Simulation summary

At the r2SCAN+rVV10 level, NbV3O10 in #115 shows a unit-cell volume of 179.2 Å³ and a number of formula units Z of 1.
At the PBE level, InAl2As2Sb in #119 shows a unit cell volume of 330.7 Å³ and a number of formula units Z of 2.
At the r2SCAN level, Ca2PdWO6 in #14 shows a volume of the conventional unit cell (Z = 2) of 244.0 Å³.
At the HSEsol level, CsRbS in #194 shows a conventional cell volume of 207.2 Å³, a number of formula units Z of 2 and a volume per atom of 34.54 Å³.